Computed values

1. monoclinic BiLiB2O5 in C2/c, monoclinic: r²SCAN hull distance 53 meV/atom, crystal binding energy relative to isolated atoms 5.57 eV atom⁻¹, ρ 4.91 g/cm³, DFT+SOC formation energy -2.135 eV atom⁻¹
2. orthorhombic ordered Mg0.4Cd0.2Zn0.4Se in Imm2, orthorhombic: r2SCAN+rVV10 hull distance 21 meV/atom, crystal binding energy relative to isolated atoms 3.23 eV atom⁻¹, ρ 4.57 g/cm³
3. triclinic C17H13CoN2Se2 in P-1, triclinic: r2SCAN+rVV10 hull distance 248 meV/atom, crystal binding energy relative to isolated atoms 5.11 eV atom⁻¹, ρ 2.08 g/cm³
4. triclinic FrNiSe2O8 in P-1, triclinic: r2SCAN+U hull distance 58 meV/atom, ρ 4.79 g/cm³, DFT+SOC formation energy -1.019 eV atom⁻¹
5. tetragonal Ca2Rb3F7 in I4/mmm, tetragonal: r²SCAN hull distance 4 meV/atom, crystal binding energy relative to isolated atoms 4.62 eV atom⁻¹, ρ 3.46 g/cm³
6. Rb2LiYSb2 in Ibam: r2SCAN+rVV10 hull distance 20 meV/atom, crystal binding energy relative to isolated atoms 3.07 eV atom⁻¹, ρ 3.85 g/cm³, DFT+SOC formation energy -0.868 eV atom⁻¹
7. Rb2TlNpO6 in I4/mmm: r²SCAN hull distance 40 meV/atom, crystal binding energy relative to isolated atoms 4.55 eV atom⁻¹, ρ 7.09 g/cm³, DFT+SOC formation energy -2.077 eV atom⁻¹
8. La3BeTiS7 in P63: r²SCAN hull distance 33 meV/atom, crystal binding energy relative to isolated atoms 5.50 eV atom⁻¹, ρ 4.30 g/cm³